Simulation summary

When CeMn(AsO4)2 in I-4m2 is calculated with r2SCAN+U, the in-plane (ab) hole effective mass is 7.1 m_e and the c-axis hole mass mh,c is 15 m_e.

We ran r2SCAN meta-GGA on PrScTeO6 in P-31c and found that its in-plane (ab) hole effective mass is 3.1 m_e and its c-axis hole mass mh,c is 3.8 m_e.

We ran r2SCAN+rVV10 on C17H10BrNO3 in P-1 and found that its hole effective mass along the a axis is 2.4 m_e.

We ran r2SCAN+rVV10 on CsLa2CuSe4 in Cmcm and found that its hole effective mass along the a axis is 1.2 m_e, its c-axis hole mass mh,c is 4.0 m_e and its mh* (∥ b) is 12 m_e.

When Eu(SH)I in P63mc is calculated with r2SCAN+rVV10, the in-plane (ab) hole effective mass is 33 m_e and the c-axis hole mass mh,c is 49 m_e.

When C7H5Cl2NS in P21/c is calculated with r2SCAN+rVV10, the mh* (∥ b) is 4.0 m_e, the valence-band hole effective mass at an angle of 7° to c is 5.4 m_e and the hole mass 7° off the bc-plane normal is 21 m_e.

We ran r2SCAN+rVV10 on Bi2Sn2Te5 in P-3m1 and found that its in-plane (ab) hole effective mass is 0.24 m_e and its c-axis hole mass mh,c is 0.71 m_e.

We ran r2SCAN+rVV10 on CsLuSe2 in R-3m and found that its in-plane (ab) hole effective mass is 0.48 m_e and its c-axis hole mass mh,c is 4.1 m_e.

When Sr2ZnPoO6 in C2/m is calculated with r2SCAN meta-GGA, the mh* (∥ b) is 0.46 m_e, the valence-band hole effective mass at an angle of 2° to c is 1.2 m_e and the hole mass 2° off the bc-plane normal is 13 m_e.

We ran r2SCAN+rVV10 on Tl2SiSe3 in P-1 and found that its effective hole mass along a direction 15 degrees from the crystallographic b axis is 0.49 m_e, its hole mass along an axis tilted 21° from [10−1] is 0.74 m_e and its hole mass 19° off the bc-plane normal is 4.4 m_e.

We ran r2SCAN meta-GGA on Na3LiTeO5 in P-1 and found that its hole effective mass at 13° from the normal to the ac plane is 6.7 m_e, its valence-band hole effective mass at an angle of 9° to c is 8.2 m_e and its hole mass 23° off the bc-plane normal is 23 m_e.

We ran r2SCAN meta-GGA on AgCuP2O6 in C2/c and found that its hole mass along an axis tilted 24° from [10−1] is 12 m_e, its hole mass along an axis tilted 19° from [101] is 22 m_e and its mh* (∥ b) is 27 m_e.

When TlGaSiF6 in P3m1 is calculated with r2SCAN meta-GGA, the in-plane (ab) hole effective mass is 2.1 m_e and the c-axis hole mass mh,c is 42 m_e.

When SrH2BrF8 in P-1 is calculated with r2SCAN meta-GGA, the hole mass along an axis tilted 8° from [101] is 44 m_e.

We ran r2SCAN+U on CoO in R-3m and found that its in-plane (ab) hole effective mass is 2.9 m_e and its c-axis hole mass mh,c is 3.0 m_e.

We ran r2SCAN meta-GGA on Ac3ScP2N6 in P-3m1 and found that its in-plane (ab) hole effective mass is 1.7 m_e and its c-axis hole mass mh,c is 1.6 m_e.

When HgFe2Cl8 in C2/m is calculated with r2SCAN+U+rVV10, the mh* (∥ b) is 1.2 m_e and the hole mass along an axis tilted 16° from [10−1] is 3.0 m_e.

We ran r2SCAN meta-GGA on KNaNb2O6 in Pm and found that its c-axis hole mass mh,c is 1.2 m_e, its mh* (∥ b) is 1.2 m_e and its hole effective mass along the a axis is 32 m_e.

We ran r2SCAN+rVV10 on K3IrCl6 in P21/c and found that its valence-band hole effective mass at an angle of 5° to c is 13 m_e, its mh* (∥ b) is 17 m_e and its hole mass 5° off the bc-plane normal is 31 m_e.

When AcH2F in P63/mmc is calculated with r2SCAN meta-GGA, the in-plane (ab) hole effective mass is 0.67 m_e and the c-axis hole mass mh,c is 0.27 m_e.

We ran r2SCAN meta-GGA on RbRh(SO4)2 in C2/m and found that its mh* (∥ b) is 1.3 m_e and its valence-band hole effective mass at an angle of 2° to c is 13 m_e.

We ran r2SCAN+rVV10 on C8H2O3Cl2 in C2/c and found that its c-axis hole mass mh,c is 2.0 m_e and its mh* (∥ b) is 18 m_e.

When Na3Cd2TcO6 in C2/m is calculated with r2SCAN meta-GGA, the hole effective mass along the a axis is 2.5 m_e, the mh* (∥ b) is 3.2 m_e and the effective hole mass along the ab-plane normal is 42 m_e.

When Mn3Ti3Sb2O16 in P1 is calculated with r2SCAN+U, the hole mass 9° off the bc-plane normal is 2.5 m_e, the effective hole mass along a direction 28 degrees from the crystallographic b axis is 5.2 m_e and the hole mass along an axis tilted 7° from [01−1] is 9.2 m_e.